DFT results

We ran DFT-r2SCAN on tetragonal Mg$_4$Ag$_5$In in P4/mmm, No. 123 and found that its unscreened Drude plasma frequency ħω_p is 7.29 eV, its minimum principal-axis bare plasma energy ħω_p,min is 6.56 eV, its lowest plasmon frequency is 8.64 eV, its −ε′/ε″ (633 nm) is 0.81, its fraction of incident sunlight absorbed by an opaque specimen is 20 % and its visible light transmission (VLT) through a 10 nm film is 19 %.